Crystal; Space group; Functional; Remark; Result
Mn(SCN)2·4H2O; P2_1/c, #14; r2SCAN+rVV10; -; "volume of the conventional unit cell 459.4 Å³; number of formula units Z 2"
HfHgN2; R-3m, #166; r2SCAN+rVV10; -; "unit cell volume (hexagonal axes) 178.2 Å³; number of atoms in the cell 12"
CaHF; F-43m, #216; PBE; -; "unit cell volume (12 atoms) 163.8 Å³; volume per atom 13.65 Å³"
Al4Ga2Sb5As; R3; MACE-MPA-0 (machine-learned potential); -; "volume of the unit cell (hexagonal axes) 1030 Å³; number of formula units Z 3"
Mg6AgZn; I4/mmm; r2SCAN; -; volume of the unit cell (16 atoms) 322.1 Å³
Hf2N; P42/mnm; PET-MAD-S 1.6 (machine-learned potential); -; "volume of the unit cell 91.62 Å³; number of formula units Z 2"
Mg4CdSeTe4; R-3m, #166; PBEsol; -; "volume of the conventional unit cell (hexagonal axes, 30 atoms) 748.6 Å³; volume per atom 24.95 Å³"
AlIn2ScN4; Cmmm, #65; OFR2; -; "cell volume V 181.0 Å³; number of formula units Z 2"
RuTaCN; P3m1, #156; SevenNet-0 (machine-learned potential); doubtful: it relaxed to a cell whose proportions differ from the given one's by over 8%; "unit-cell volume 46.27 Å³; number of atoms in the cell 4"
MoW3S4Se4; Pm, #6; PBE+D3(BJ); -; "unit cell volume 223.5 Å³; number of formula units Z 1"
ZnAcSbO5; C2/c, #15; r2SCAN; -; "volume of the unit cell 444.8 Å³; number of atoms in the cell 32; volume per atom 13.90 Å³"
Hg3Te2I2; Pmma, #51; r2SCAN+rVV10; -; unit cell volume (14 atoms) 479.9 Å³
NbLuO4; P4/nbm, #125; PBEsol; -; "unit cell volume (Z = 2) 138.2 Å³; volume per atom 11.52 Å³"
BiIBr3; F222, #22; r2SCAN; -; unit cell volume (80 atoms) 3614 Å³
BiSb3Se4Te2; Pm, #6; HSE06+D3(BJ); -; volume of the unit cell (Z = 1) 274.2 Å³
MnFe2N3; Cmc21; r2SCAN; -; "volume of the unit cell (24 atoms) 264.0 Å³; volume per atom 11.00 Å³"
SnPbSeTe; Pmn21; rVV10; -; "unit cell volume 260.1 Å³; number of formula units Z 2"
PtRu; P4/mmm, #123; r2SCAN; -; "cell volume V 28.70 Å³; number of formula units Z 1; volume per atom 14.35 Å³"
Mo2W2VNbTa2; Cmcm, #63; r2SCAN; -; unit cell volume (Z = 4) 519.1 Å³
Al2Ag3La; Cmmm, #65; SOGGA; -; "unit cell volume (12 atoms) 232.6 Å³; volume per atom 19.39 Å³"
Sn2WTa5; P-4m2, #115; MACE-MPA-0 (machine-learned potential); -; cell volume (8 atoms) 145.9 Å³
ScCu2; I4/mmm; PBE+rVV10L; -; volume of the unit cell (Z = 2) 90.61 Å³
Cr2WTaP4; Amm2, #38; SevenNet-0 (machine-learned potential); doubtful: it relaxed to a cell whose proportions differ from the given one's by over 8%; "unit cell volume 218.7 Å³; number of atoms in the cell 16"
TiO2; Pnma, #62; MACE-MPA-0+D3(BJ) (machine-learned potential); -; "unit cell volume 204.5 Å³; number of formula units Z 4"